Within PBE, β′-AgZn in Pm-3m is found to have a conventional cell volume of 32.14 Å³ and a number of atoms in the cell of 2. BaSrSO in I-4m2 was studied in PBEsol, where its conventional cell volume (Z = 4) equals 389.5 Å³. AlMg<sub>5</sub>Li<sub>6</sub> in P3m1 was studied in PET-MAD-S 1.6 (machine-learned potential), where its conventional cell volume (Z = 1) equals 241.8 Å³ and its volume per atom equals 20.15 Å³. Ir<sub>6</sub>ZrHf<sub>2</sub>Sc<sub>3</sub> in C2/m was studied in HSE06, where its conventional cell volume (24 atoms) equals 408.0 Å³ and its volume per atom equals 17.00 Å³. Within SevenNet-0 (machine-learned potential), AlLuSc<sub>2</sub>O<sub>6</sub> in P-6m2 is found to have a conventional cell volume (10 atoms) of 121.3 Å³. Al<sub>2</sub>PtBa in Cmcm was studied in r2SCAN, where its conventional cell volume (16 atoms) equals 391.8 Å³. LuAl<sub>3</sub>La<sub>2</sub>O<sub>9</sub> in P3m1 was studied in PBEsol, where its conventional cell volume equals 178.2 Å³ and its number of atoms in the cell equals 15. Within r2SCAN, In<sub>2</sub>CoSc<sub>3</sub> in P4/mmm is found to have a conventional cell volume (Z = 1) of 121.0 Å³. Within PBEsol, In<sub>2</sub>Ag<sub>3</sub>Au in P-6m2 is found to have a conventional cell volume of 111.0 Å³, a number of formula units Z of 1 and a volume per atom of 18.50 Å³. Within PBE, L12 Ru<sub>3</sub>Nb is found to have a conventional cell volume (Z = 1) of 58.91 Å³. Within r2SCAN, GaAu<sub>14</sub>Cu in Amm2 is found to have a conventional cell volume of 547.8 Å³ and a number of atoms in the cell of 32. ordered RbI<sub>0.5</sub>Cl<sub>0.5</sub> in Amm2 was studied in PET-OMAD-S (machine-learned potential), where its conventional cell volume (24 atoms) equals 993.8 Å³. Co<sub>3</sub>Cr in Pm-3m was studied in r2SCAN, where its conventional cell volume equals 40.79 Å³ and its number of atoms in the cell equals 4. Within r2SCAN, Mo<sub>3</sub>Te<sub>3</sub>S in R-3 is found to have a conventional cell volume (hexagonal axes, 42 atoms) of 1060 Å³. Within r2SCAN, In<sub>4</sub>Au<sub>5</sub>AgSb<sub>4</sub> in P-1 is found to have a conventional cell volume (Z = 1) of 338.0 Å³. Within r2SCAN+U, TiFeBiSrO<sub>6</sub> in R3 is found to have a conventional cell volume (hexagonal axes) of 372.0 Å³, a number of formula units Z of 3 and a volume per atom of 12.40 Å³. Within r2SCAN+rVV10, Rb2CdIn4As in P4mm is found to have a conventional cell volume of 484.0 Å³ and a number of formula units Z of 2. Within SevenNet-0 (machine-learned potential), corundum-type Ti2O3 in R-3c is found to have a conventional cell volume (hexagonal axes, 30 atoms) of 316.8 Å³. Within r2SCAN, Sc3Pd5 in Cmmm is found to have a conventional cell volume (Z = 2) of 268.3 Å³. Within r2SCAN, fersmite (calcium metaniobate) is found to have a conventional cell volume of 452.9 Å³ and a number of formula units Z of 4. Co6AlGaSi4 in P6/mmm was studied in r2SCAN, where its conventional cell volume equals 151.7 Å³ and its number of formula units Z equals 1. SiO2 in P6422 was studied in PBEsol, where its conventional cell volume (Z = 3) equals 124.2 Å³. wurtzite InN in P63mc was studied in SevenNet-l3i5 (machine-learned potential), where its conventional cell volume (Z = 2) equals 64.45 Å³. Within vdW-DF2, TiCaK<sub>2</sub>S<sub>4</sub> in P2/m is found to have a conventional cell volume of 201.1 Å³ and a number of atoms in the cell of 8. Ni<sub>15</sub>Co<sub>5</sub>Ti<sub>3</sub>P<sub>6</sub> in R3m was studied in r2SCAN, where its conventional cell volume (hexagonal axes, 87 atoms) equals 970.9 Å³. BiMgK in P4/nmm was studied in WC, where its conventional cell volume (Z = 2) equals 198.8 Å³. Within PBEsol, BaSiF<sub>6</sub> (barium fluorosilicate) in R-3m is found to have a conventional cell volume (hexagonal axes) of 309.8 Å³ and a number of atoms in the cell of 24. C<sub>17</sub>O<sub>31</sub>S<sub>3</sub> in P1 was studied in r2SCAN+rVV10, where its conventional cell volume equals 774.7 Å³, its number of formula units Z equals 1 and its volume per atom equals 15.19 Å³. CdNiCoGe in P4mm was studied in MACE-MPA-0 (machine-learned potential), where its conventional cell volume (4 atoms) equals 55.06 Å³. Within r2SCAN, PtRuMg<sub>4</sub>Ge<sub>2</sub> in P-6m2 is found to have a conventional cell volume of 140.6 Å³ and a number of atoms in the cell of 8. Within HSEsol, Ga<sub>4</sub>AgCuNi<sub>6</sub> in I4/mmm is found to have a conventional cell volume (24 atoms) of 283.2 Å³ and a volume per atom of 11.80 Å³. BeZn3Se4 in I-42m was studied in PET-OMat-S+D3(BJ) (machine-learned potential), where its conventional cell volume (16 atoms) equals 336.1 Å³.